First-principles data

Compound	Symmetry	Case	Functional	Result
cubic Sr8Ni7H24	Pm-3m	wavelength: 555, thickness: 200	GGA-PBEsol	smallest principal plasma frequency ħω_p 3.62 eV; median-to-maximum ratio of the plasma frequencies along the three principal axes 1; 555 nm reflectivity 14 %; plasmonic figure of merit −ε′/ε″ at 555 nm 0.00; L* 45; colour coordinate a* 6
monoclinic Li3MgHf12N16	C2/m	-	r²SCAN	smallest principal plasma frequency ħω_p 1.59 eV; median-to-maximum ratio of the plasma frequencies along the three principal axes 1; flat-surface solar absorptance 44 %; T_vis (daylight, 10 nm thick film) 80 %; plasmonic figure of merit −ε′/ε″ at 633 nm 1.06; 633 nm reflectivity 63 %